First-principles data

| compound | symmetry | theory | spin polarization of the current [%] |
|---|---|---|---|
| monoclinic PbRu2Ce6 | C2/m | r2SCAN | -9 |
| tetragonal Bi2Eu3S4F4 | I4/mmm | r2SCAN+rVV10 | -23 |
| hexagonal vanadium diselenide | P63/mmc | r2SCAN+rVV10 | 76 |